DFT results

Formula; Space group; System; Functional; Remark; Result
CoInGe; P4/nmm; -; vdW-DF2; -; "density of states N(E) averaged over approximately E_F ± 0.2 eV 0.422 states/eV per atom; spin polarization near E_F 9.64 %; maximum local spin moment 0.579 μ_B; magnetocrystalline anisotropy energy (MAE, easy axis positive) 0.031 meV/atom; magnetocrystalline anisotropy energy per unit volume (positive values favor an easy axis) 0.311 MJ/m³; orbital magnetic moment μ_L of the most magnetic species 0.043 μ_B"
Au2SbTe; R-3m; (11-20) surface plane, slab thickness = 4.0 Å; LDA; doubtful; density of states N(E) averaged over approximately E_F ± 0.2 eV 0.436 states/eV per atom
LaCoGe; P4/nmm; -; rVV10; -; "density of states N(E) averaged over approximately E_F ± 0.2 eV 0.643 states/eV per atom; spin polarization near E_F 17.87 %; maximum local spin moment 0.558 μ_B; magnetocrystalline anisotropy energy (MAE, easy axis positive) -0.034 meV/atom; magnetocrystalline anisotropy energy per unit volume (positive values favor an easy axis) -0.256 MJ/m³; orbital magnetic moment μ_L of the most magnetic species 0.027 μ_B"
Pt3Ag7; C2/m; -; r2SCAN; -; density of states N(E) averaged over approximately E_F ± 0.2 eV 0.328 states/eV per atom
Co5Pt6Ni; Immm; (001) surface, 16.9 Å film; r2SCAN; -; "density of states N(E) averaged over approximately E_F ± 0.2 eV 0.776 states/eV per atom; spin polarization near E_F -58.32 %; maximum local spin moment 2.241 μ_B"
Hf3AuN; Pm-3m; ε_biax = +2% in the (110) plane, all other strains zero; r²SCAN+D3(BJ)-ATM; -; "density of states N(E) averaged over approximately E_F ± 0.2 eV 0.507 states/eV per atom; elastic strain energy 17.17 meV/atom; average of the two in-plane principal stresses (tension taken as positive) 7.840 GPa"
Ti2NbAl5; Pmm2; -; r2SCAN; -; density of states N(E) averaged over approximately E_F ± 0.2 eV 0.437 states/eV per atom
WSn4C5; P3m1; -; HSE06; -; density of states N(E) averaged over approximately E_F ± 0.2 eV 0.153 states/eV per atom
NiAu2In4; R-3m; -; optB86b-vdW; -; density of states N(E) averaged over approximately E_F ± 0.2 eV 0.419 states/eV per atom
La2Pt3Hg3; Amm2; -1.6% (001) biaxial strain; LDA; -; density of states N(E) averaged over approximately E_F ± 0.2 eV 0.500 states/eV per atom
Bi3Se4; R-3m; -1% uniaxial strain along [0001]; rev-vdW-DF2; -; "density of states N(E) averaged over approximately E_F ± 0.2 eV 0.414 states/eV per atom; elastic strain energy 0.176 meV/atom; uniaxial tensile stress (negative in compression) -0.219 GPa"
Sn3PbSi2; Imm2; +1.2% (100) biaxial strain; PBEsol+D3; -; density of states N(E) averaged over approximately E_F ± 0.2 eV 0.108 states/eV per atom
InAuSb; F-43m; -; LDA; -; "density of states N(E) averaged over approximately E_F ± 0.2 eV 0.534 states/eV per atom; average electron speed at the Fermi level 8.316 10⁵ m/s"
Co3AgAl4; P4/mmm; at 1.5 GPa; HSE06; doubtful: the k-mesh, or the interpolation on it, may be too coarse; density of states N(E) averaged over approximately E_F ± 0.2 eV 0.268 states/eV per atom
CaLaPd; Cmcm; -; r2SCAN; -; density of states N(E) averaged over approximately E_F ± 0.2 eV 0.816 states/eV per atom
AgCu; Amm2; -; PBEsol+D3(BJ); -; density of states N(E) averaged over approximately E_F ± 0.2 eV 0.330 states/eV per atom
W3Mo; Cmcm; -; BLYP; -; density of states N(E) averaged over approximately E_F ± 0.2 eV 0.479 states/eV per atom
delta-HfN; -; uniaxial strain ε = -2.4% along [111]; LAK; -; "density of states N(E) averaged over approximately E_F ± 0.2 eV 0.287 states/eV per atom; average electron speed at the Fermi level 11.17 10⁵ m/s"
PdPt2SbTe; P21/m; cell parameters taken from PdPt2AsTe; SCAN; doubtful: the cells may differ in a second way, such as a distortion that only some of them made, so their differences needn't come from the stated change; density of states N(E) averaged over approximately E_F ± 0.2 eV 0.340 states/eV per atom
TiNbAl6; P4/mmm; -; vdW-DF3-opt1; -; density of states N(E) averaged over approximately E_F ± 0.2 eV 0.291 states/eV per atom
La2Zn3Hg5; C2; -; v2-sregTM; -; density of states N(E) averaged over approximately E_F ± 0.2 eV 0.513 states/eV per atom
NbSeS; R-3m; -; r²SCAN+D3(BJ); -; density of states N(E) averaged over approximately E_F ± 0.2 eV 0.620 states/eV per atom
Hf4C2SiSn; P-6m2; -; WC; -; density of states N(E) averaged over approximately E_F ± 0.2 eV 0.318 states/eV per atom
Pt; -; uniaxial strain ε = -1.2% along [001]; MN15-L; -; "density of states N(E) averaged over approximately E_F ± 0.2 eV 1.732 states/eV per atom; average electron speed at the Fermi level 4.218 10⁵ m/s"